At the r2SCAN+rVV10 level, VB$_{2}$(10$\bar{1}$2) (P6/mmm) on AgAlTe$_{2}$(110) (I$\bar{4}$2d) shows a shortest distance across the interface of 2.13 Å and an interface dipole Δ of -0.600 eV.

At the r2SCAN+rVV10 level, Fm-3m Cu(100) on I41/a AgTcO4(001) shows a shortest distance across the interface of 1.91 Å and an interface dipole Δ of -1.11 eV.

According to r2SCAN+rVV10, YNi$_{2}$(110) (Fd$\bar{3}$m) on InP(110) (F$\bar{4}$3m) has a shortest distance across the interface of 2.14 Å and an interface dipole Δ of -1.42 eV.

According to r2SCAN+rVV10, Fe$_{3}$Si(110) (Fm$\bar{3}$m) on AlGaAs$_{2}$(100) (P$\bar{4}$m2) [zincblende (110)] has a shortest distance across the interface of 2.40 Å and an interface dipole Δ of 0.63 eV.

At the r2SCAN+rVV10 level, Fm-3m PaAs(100) on Fm-3m LaP(100) shows a shortest distance across the interface of 2.77 Å and an interface dipole Δ of -0.20 eV.

According to r2SCAN+rVV10, Zr$_{2}$Se(010) (Pnnm) on KN$_{3}$(100) (I4/mcm) has a shortest distance across the interface of 1.99 Å and an interface dipole Δ of 1.45 eV.

According to r2SCAN+rVV10, YPt$_{3}$(110) (Pm$\bar{3}$m) on Gd$_{2}$Ti$_{2}$O$_{7}$(110) (Fd$\bar{3}$m) has a shortest distance across the interface of 2.10 Å and an interface dipole Δ of 1.04 eV.

At the r2SCAN+rVV10 level, Cr$_{3}$C(010) (Pnma) on SiC(110) (F$\bar{4}$3m) shows a shortest distance across the interface of 1.80 Å and an interface dipole Δ of -0.14 eV.

At the r2SCAN+rVV10 level, P6/mmm NbB2(10-11) on P63/mmc Al5C3N(0001) shows a shortest distance across the interface of 1.82 Å and an interface dipole Δ of 1.47 eV.

According to r2SCAN+rVV10, Co$_{2}$AlSi$_{2}$(11$\bar{2}$0) (P$\bar{3}$m1) on Ta$_{5}$B$_{6}$(010) (Cmmm) has a shortest distance across the interface of 1.93 Å.

According to r2SCAN+rVV10, In$_{2}$O$_{3}$(100) (Ia$\bar{3}$) on LaBO$_{3}$(101) (Pnma) has a shortest distance across the interface of 2.21 Å.

According to r2SCAN+rVV10, NiGe(001) (Pnma) on SnO(001) (P4/nmm) has a shortest distance across the interface of 2.61 Å and an interface dipole Δ of 0.54 eV.